First-principles data

BaCaHg2F8 (space group I-4m2) was studied in r²SCAN, where its distance to the next valence band equals 0.00 eV.